InGa6Sb7 (P1), In_Ga[0] (site 1 of 6), 28-atom cell, from the pure elements; HSE06 hybrid DFT (remark: doubtful: it includes the strain energy of another functional's geometry); formation enthalpy: 0.1 eV
MgZn7SSe7 (Cm), neutral Zn vacancy (site 4 of 5), 32-atom cell, from the pure elements; DFT (PBEsol) (remark: doubtful); formation enthalpy: 3.5 eV
Cd3S2Se (Immm), O_i[0], 30-atom cell, from the pure elements; DFT (PBEsol); formation enthalpy: -0.9 eV
Ti5TaC5 (P-1), neutral O interstitial, 33-atom cell, from the pure elements; DFT-LDA (remark: doubtful: it includes the strain energy of another functional's geometry); formation enthalpy: -6.4 eV
TlPO3 (P21/c), V_O[0] (site 3 of 3), 40-atom cell, from the pure elements; HSE06 hybrid DFT; formation enthalpy: 3.8 eV
LaY4Al5 (P4/mmm), neutral Y vacancy (site 1 of 2), 40-atom cell, from the pure elements; r2SCAN meta-GGA; formation enthalpy: 1.7 eV
Ga3NAs2 (C2221), V_N[0], 24-atom cell, from the pure elements; DFT-LDA (remark: doubtful: it includes the strain energy of another functional's geometry); formation enthalpy: 2.4 eV
SrCuBiS3 (Cmcm), neutral Bi vacancy, 36-atom cell, from the pure elements; r2SCAN+rVV10; formation enthalpy: 2.9 eV
TaSn2 (I4/mcm), Ta_Sn[0], 24-atom cell, Sn-rich; optPBE-vdW (remark: doubtful: it includes the strain energy of another functional's geometry); formation enthalpy: 0.9 eV
Pt2GeSi (Pmc21), V_Pt[0] (site 2 of 4), 32-atom cell, from the pure elements; PET-MAD-S 1.6 (machine-learned potential); formation enthalpy: 1.6 eV
SrRu2O6 (P-31m), neutral Ru vacancy, Ru-rich; r2SCAN meta-GGA; formation enthalpy: 6.2 eV
BaSi7N10 (Pc), V_N[0], site 2a at 0.22 0.16 0.34, N-rich; r2SCAN meta-GGA; formation enthalpy: 4.8 eV
TaW3S2Se6 (P-6m2), S_Se[0] (site 2 of 3), 48-atom cell, from the pure elements; optPBE-vdW (remark: doubtful: it includes the strain energy of another functional's geometry); formation enthalpy: -0.7 eV
Ce3Ru4Al12 (P63/mmc), V_Ru[0], site 2a at 0 0 0, Ru-rich; r2SCAN meta-GGA; formation enthalpy: 2.7 eV
Sr4RuO6 (R-3c), V_O[0], O-rich; r2SCAN meta-GGA; formation enthalpy: 4.9 eV
BaMg2Ag4Zn (R-3m), neutral Ag vacancy (4-fold site), 32-atom cell, from the pure elements; HSE06 hybrid DFT (remark: doubtful: it includes the strain energy of another functional's geometry); formation enthalpy: 0.3 eV
SnPt3Se8 (P-3m1), neutral Se vacancy (site 1 of 4), 36-atom cell, from the pure elements; r2SCAN+D3(BJ)-ATM+SOC (remark: doubtful: it includes the strain energy of another functional's geometry); formation enthalpy: 2.1 eV
AgScP2S6 (P-31c), neutral Ag vacancy, Ag-rich; r2SCAN+rVV10; formation enthalpy: 1.2 eV
IrNi3Ge2 (Pmc21), neutral Ge vacancy (next to 4 Ir and 5 Ni), 24-atom cell, from the pure elements; DFT (PBEsol); formation enthalpy: 2.5 eV
CsCl-type YAl, V_Al[0], 32-atom cell, Al-rich; HSE06 hybrid DFT (remark: doubtful: it includes the strain energy of another functional's geometry); formation enthalpy: 1.2 eV
Mn4Co11Ga5 (R-3m), V_Ga[0], site 6c at 0 0 0.3, Ga-rich; r2SCAN meta-GGA (remark: ends as Co on Ga's site beside a vacancy of Co); formation enthalpy: 1.8 eV
Zr3Ti4NiSi8 (Pm), neutral Ti vacancy (7-fold site), 32-atom cell, from the pure elements; HSE06 hybrid DFT (remark: doubtful: it includes the strain energy of another functional's geometry); formation enthalpy: 3.7 eV
Ti2NAs (R3m), neutral Ti vacancy (site 1 of 2), 28-atom cell, from the pure elements; SG4 (remark: doubtful: it includes the strain energy of another functional's geometry); formation enthalpy: 4.1 eV